First-principles data

## AlPt2Ba2 (space group No. 166)
r2SCAN+rVV10 results
unit cell volume (hexagonal axes): 475.5 Å³
number of atoms in the cell: 15

## HgV3 (space group No. 223)
HISS results
remark: doubtful
unit cell volume: 132.1 Å³
number of atoms in the cell: 8

## W2ScCuO8 (space group No. 15)
SevenNet-0+D3(BJ) (machine-learned potential) results
cell volume (48 atoms): 560.3 Å³

## ZnSnO2 (space group No. 160)
MACE-MPA-0 (machine-learned potential) results
cell volume (hexagonal axes, 24 atoms): 376.1 Å³

## Sn4Rh4Ca3Sr (space group No. 107)
HISS results
unit cell volume (24 atoms): 570.6 Å³

## YNa2KBr5Cl (space group No. 1)
PET-MAD-S 1.6 (machine-learned potential) results
unit cell volume (10 atoms): 323.9 Å³
volume per atom: 32.39 Å³

## Ga3CuNiPdY3 (space group No. 174)
SevenNet-0 (machine-learned potential) results
remark: doubtful: it relaxed to a cell whose proportions differ from the given one's by over 8%
unit cell volume (9 atoms): 171.6 Å³
volume per atom: 19.07 Å³

## ScAgSe2 (space group No. 166)
DFT-r2SCAN results
unit-cell volume (hexagonal axes): 264.4 Å³
number of atoms in the cell: 12

## Ga8Ni4La (space group No. 139)
DFT-r2SCAN results
cell volume: 382.5 Å³
number of formula units Z: 2

## RuO3 (space group No. 167)
DFT-r2SCAN results
volume of the conventional unit cell (hexagonal axes, Z = 6): 262.6 Å³
volume per atom: 10.94 Å³

## CdAg2GeSeTe3 (space group No. 8)
Hartree-Fock results
unit-cell volume: 558.5 Å³
number of atoms in the cell: 16

## Cd3S2Se (space group No. 10)
DFT-PBEsol results
conventional cell volume: 245.6 Å³
number of atoms in the cell: 12

## Ti3ScMg2S8 (space group No. 166)
DFT-r2SCAN results
unit-cell volume (hexagonal axes): 854.3 Å³
number of formula units Z: 3

## AcSe (space group No. 225)
DFT-PBE results
cell volume V: 252.0 Å³
number of atoms in the cell: 8

## Zn2Hg2STe3 (space group No. 6)
SOGGA results
cell volume V: 227.3 Å³
number of formula units Z: 1

## wurtzite HgTe (space group P63mc)
PBE+D3(BJ) results
unit cell volume (Z = 2): 140.3 Å³

## Ca4Sb5 (space group No. 139)
DFT-PBEsol results
cell volume (18 atoms): 516.1 Å³

## Rb2V2Br3Cl3 (space group Pm)
DFT-PBEsol results
remark: not the ground state; doubtful: two programs disagree under PBEsol
volume of the unit cell: 275.1 Å³
number of formula units Z: 1

## Be16Ge15CAs32 (space group No. 81)
r2SCANh results
cell volume V (64 atoms): 1234 Å³

## GaNiY (space group No. 187)
DFT-r2SCAN results
unit-cell volume: 55.83 Å³
number of atoms in the cell: 3

## hexagonal CdS
DFT-PBEsol results
unit-cell volume: 98.45 Å³
number of formula units Z: 2
volume per atom: 24.61 Å³

## AuIn4Sb5 (space group No. 44)
rev-vdW-DF2 results
conventional cell volume (20 atoms): 707.3 Å³

## Li8SeS3 (space group No. 221)
DFT-PBEsol results
volume of the conventional unit cell: 187.9 Å³
number of formula units Z: 1

## MnV2Ti (space group No. 71)
HSEsol results
volume of the unit cell: 101.4 Å³
number of atoms in the cell: 8
volume per atom: 12.67 Å³

## ZnHgTeS (space group No. 160)
HSE06+D3 results
volume of the unit cell (hexagonal axes): 313.0 Å³
number of formula units Z: 3
volume per atom: 26.08 Å³

## NbSnS2Se2 (space group C2/m)
r2SCAN+rVV10 results
unit cell volume (12 atoms): 270.3 Å³

## FeB-type TiSi (space group Pnma)
DFT-PBEsol results
cell volume V: 116.4 Å³
number of formula units Z: 4

## PdNiCo3Fe5 (space group No. 8)
MACE-MPA-0 (machine-learned potential) results
cell volume (Z = 2): 243.7 Å³

## AlIn2PSb2 (space group No. 44)
DFT-PBEsol results
unit cell volume (Z = 2): 349.6 Å³

## CdMgO2 (space group No. 166)
DFT-PBEsol results
conventional cell volume (hexagonal axes, 12 atoms): 134.3 Å³

## Zn2PdBa (space group No. 160)
PET-OMAD-S (machine-learned potential) results
unit cell volume (hexagonal axes, 12 atoms): 281.1 Å³
volume per atom: 23.43 Å³

## C10H10FNO3S (space group No. 2)
r2SCAN+rVV10 results
volume of the unit cell (Z = 2): 507.0 Å³